DFT results

| Compound | Space group | Method | Remark | Result |
|---|---|---|---|---|
| Hf5BN4 | R-3m | r²SCAN | - | volume of the conventional unit cell (hexagonal axes, 30 atoms) 362.1 Å³ |
| lithium copper antimonide Li2CuSb | F-43m, No. 216 | HSE | - | volume of the conventional unit cell (Z = 4) 252.6 Å³ |
| Ti8Si5Ge3 | Pm | GGA-PBEsol | - | volume of the conventional unit cell 235.8 Å³; number of atoms in the cell 16 |
| Pt2Cu2InSn intermetallic | I4mm, No. 107 | DFT-LDA | - | volume of the conventional unit cell (12 atoms) 193.7 Å³ |
| SrCaSi2P4 | I-4, No. 82 | r²SCAN | - | volume of the conventional unit cell (16 atoms) 357.3 Å³; volume per atom 22.33 Å³ |
| titanium vanadium germanide TiVGe4 | F222, No. 22 | GGA-PBEsol | - | volume of the conventional unit cell 356.0 Å³; number of formula units Z 4 |
| potassium thulium zirconium selenide KTmZrSe4 | P2_1/c, No. 14 | r2SCAN+rVV10 | - | volume of the conventional unit cell (56 atoms) 1474 Å³; volume per atom 26.32 Å³ |
| manganese iron nitride MnFe3N | Pm-3m, No. 221 | r²SCAN | - | volume of the conventional unit cell 55.95 Å³; number of formula units Z 1 |
| Pd3Sn | Fm-3m | r²SCAN | - | volume of the conventional unit cell (Z = 4) 258.3 Å³; volume per atom 16.14 Å³ |
| Mo2S3Se | P1 | r2SCAN+D3(BJ) | - | volume of the conventional unit cell 110.8 Å³; number of atoms in the cell 6; volume per atom 18.46 Å³ |
| beta-erbium dihydride | Fm-3m, No. 225 | r²SCAN | - | volume of the conventional unit cell (12 atoms) 132.4 Å³; volume per atom 11.03 Å³ |
| Ti2InC | R3m | vdW-DF2 | - | volume of the conventional unit cell (hexagonal axes) 193.5 Å³; number of formula units Z 3 |
| Sr2NiTeO6 | I4/m, No. 87 | GGA-PBEsol | not the ground state | volume of the conventional unit cell 245.4 Å³; number of formula units Z 2 |
| cesium thallium bromide Cs3Tl2Br9 | P-3m1, No. 164 | r2SCAN+rVV10 | - | volume of the conventional unit cell (14 atoms) 492.0 Å³ |
| MgYCo4 | F-43m | mBEEF | - | volume of the conventional unit cell 343.0 Å³; number of atoms in the cell 24; volume per atom 14.29 Å³ |
| Cd15PbGe8Si8P32 | P-4, No. 81 | r2SCANh | - | volume of the conventional unit cell 1405 Å³; number of atoms in the cell 64; volume per atom 21.95 Å³ |
| CsBiCr2O8 | C2/m | r²SCAN | - | volume of the conventional unit cell (Z = 2) 461.5 Å³ |
| lithium silver niobium oxide LiAgNb2O6 | Cc, No. 9 | r2SCAN+rVV10 | - | volume of the conventional unit cell (Z = 8) 902.4 Å³ |
| Si2CGe | R3m | MACE-MPA-0 (machine-learned potential) | - | volume of the conventional unit cell (hexagonal axes, Z = 3) 178.1 Å³ |
| In5PAs4 | I4/mmm, No. 139 | GFN1-xTB (tight binding) | - | volume of the conventional unit cell 389.8 Å³; number of formula units Z 2 |
| cobalt beryllium boride Co3Be2B | Cmcm, No. 63 | r²SCAN | - | volume of the conventional unit cell (24 atoms) 204.5 Å³ |
| palladium copper hydride Pd2CuH3 | Immm, No. 71 | r²SCAN | - | volume of the conventional unit cell (12 atoms) 101.0 Å³ |
| Be2SeTe | I-42d, No. 122 | SevenNet-l3i5 (machine-learned potential) | - | volume of the conventional unit cell 323.8 Å³; number of atoms in the cell 16 |
| Al3Se4 | R-3m | r2SCAN+rVV10 | - | volume of the conventional unit cell (hexagonal axes) 443.3 Å³; number of formula units Z 3 |
| Na5H7Se4O18 | P-1, No. 2 | r²SCAN | - | volume of the conventional unit cell (34 atoms) 399.5 Å³ |
| Na2As2Se3S | P1 | r²SCAN | - | volume of the conventional unit cell (8 atoms) 207.5 Å³ |
| K4Na4SOSe2 | I4mm, No. 107 | AM05 | - | volume of the conventional unit cell (24 atoms) 622.8 Å³ |
| potassium gold selenide KAuSe2 | P4/mbm, No. 127 | DFT-LDA | - | volume of the conventional unit cell 202.8 Å³; number of formula units Z 2; volume per atom 25.35 Å³ |
| Ti4MoIr3 | P4/mmm | BEEF-vdW | - | volume of the conventional unit cell 122.7 Å³; number of atoms in the cell 8 |
| AlGaPAs | Cm, No. 8 | r²SCAN | - | volume of the conventional unit cell (16 atoms) 345.1 Å³ |
| ScPt2Al2 intermetallic | P2_1/m, No. 11 | r²SCAN | - | volume of the conventional unit cell (Z = 2) 172.6 Å³ |
| cesium indium gallium selenide Cs2InGaSe4 | I-42m, No. 121 | DFT-LDA | - | volume of the conventional unit cell (16 atoms) 481.4 Å³; volume per atom 30.09 Å³ |